Computed values

In2SeS (space group R3m), electrons
functional: r2SCAN + SOC
remark: The undoped crystal's own electrons and holes change the coefficient by 10 μV/K or more up to 10¹⁸ per cm³ at 300 K, up to 10¹⁹ at 600 K and up to 10²⁰ at 900 K, and the second set's often at heavier doping and lower temperature too. Those values hang on the gap, and on giving electrons and holes the same relaxation time. r2SCAN usually makes a gap too narrow. HSE06 gives these bands a gap of 0.49 eV
absolute Seebeck coefficient S(T = 900 K) at doping level N = 1e+18 cm⁻³: -65 μV K⁻¹
absolute Seebeck coefficient S(T = 900 K) at doping level N = 1e+19 cm⁻³: -120 μV K⁻¹
absolute Seebeck coefficient S(T = 900 K) at doping level N = 1e+20 cm⁻³: -248 μV K⁻¹
absolute Seebeck coefficient S(T = 900 K) at doping level N = 1e+21 cm⁻³: -123 μV K⁻¹

SrAgScSe₃ (space group P2₁/m), electrons in the conduction band
functional: HSE06 + SOC
absolute Seebeck coefficient S(T = 900 K) at doping level N = 1e+18 cm⁻³: -580 μV K⁻¹
absolute Seebeck coefficient S(T = 900 K) at doping level N = 1e+19 cm⁻³: -382 μV K⁻¹
absolute Seebeck coefficient S(T = 900 K) at doping level N = 1e+20 cm⁻³: -192 μV K⁻¹
absolute Seebeck coefficient S(T = 900 K) at doping level N = 1e+21 cm⁻³: -52 μV K⁻¹

Mg₂WO₅ (space group Cmcm), electrons in the conduction band
functional: r2SCAN + SOC
absolute Seebeck coefficient S(T = 900 K) at doping level N = 1e+18 cm⁻³: -717 μV K⁻¹
absolute Seebeck coefficient S(T = 900 K) at doping level N = 1e+19 cm⁻³: -519 μV K⁻¹
absolute Seebeck coefficient S(T = 900 K) at doping level N = 1e+20 cm⁻³: -324 μV K⁻¹
absolute Seebeck coefficient S(T = 900 K) at doping level N = 1e+21 cm⁻³: -152 μV K⁻¹

YBiSe₃ (space group P2₁/m), holes in the valence band
functional: HSE06 + SOC
absolute Seebeck coefficient S(T = 900 K) at doping level N = 1e+18 cm⁻³: 580 μV K⁻¹
absolute Seebeck coefficient S(T = 900 K) at doping level N = 1e+19 cm⁻³: 411 μV K⁻¹
absolute Seebeck coefficient S(T = 900 K) at doping level N = 1e+20 cm⁻³: 222 μV K⁻¹
absolute Seebeck coefficient S(T = 900 K) at doping level N = 1e+21 cm⁻³: 98 μV K⁻¹